Simulation summary

Compound	Symmetry	System	Theory	Remark	Result
rhodium(111) deposited on CaZn₂As₂(0001)	-	-	r²SCAN+rVV10	this method failed a lab check: work of separation	work of separation 2.29 J/m²
BaAgSF	P4/nmm, tetragonal	Cl_S center	r²SCAN with HSE06 band edges	further charges may be stable	transition level above valence band (+1/-1) 2.06 eV; transition level below conduction band (+1/-1) 0.46 eV
intermetallic Ca₃Ni₇Ag₂	R-3m, rhombohedral	-	r²SCAN with spin–orbit coupling	-	spin magnetisation 0.11 T
Mg2CdZn2Se5	Imm2	-	r²SCAN	-	bulk modulus 55 GPa
TiNb2Ni3Cu3Al3	Imm2	-	BEEF-vdW	-	volume 13.7 Å³/atom
ScGaV2O8	P-1	-	PET-OMAD-S (machine-learned potential)	-	shear modulus (Hill average) 57.49 GPa; Young's modulus (Hill average) 149.9 GPa; Poisson's ratio (Hill average) 0.303; longitudinal speed of sound in a polycrystal 6.579 km/s; transverse speed of sound in a polycrystal 3.494 km/s; elastic Debye temperature 537.4 K
intermetallic YPt₄Ag	F-43m, cubic	(110) facet	r²SCAN+rVV10	-	surface energy 2.00 J/m2
vanadium phosphide (VP₂)	C2/m, monoclinic	+0.8% uniaxial strain along [001]	r²SCAN	-	lowest optical phonon at the zone centre (negative if imaginary) 224.6 cm⁻¹
Cs3K3CaBr8	R-3m	-	r²SCAN with spin–orbit coupling	-	valence spin splitting 0.00 meV; valence spin splitting coefficient α 0.00 eV Å; conduction spin splitting 0.00 meV; conduction spin splitting coefficient α 0.00 eV Å
YIr₂(110) deposited on lead selenide (110)	-	-	r²SCAN+rVV10	-	shortest distance across 2.47 Å
Tl2ScInO6	R3	-	r²SCAN	-	electrons per atom (filled shells, Tl 6s) 0.8; band centre from the valence band top (filled shells, Tl 6s) -4.93 eV; electrons per atom (filled shells, Tl 6p) 0.7; band centre from the valence band top (filled shells, Tl 6p) -2.46 eV; electrons per atom (filled shells, Sc 3d) 1.1; band centre from the valence band top (filled shells, Sc 3d) -2.32 eV
C14H18O12S2Zn	P-1	(010) surface, ending in H (out of H3O) over O, H, H2O (out of H3O) and H, from the bulk band edges	r²SCAN+rVV10	-	surface ionization energy 5.16 eV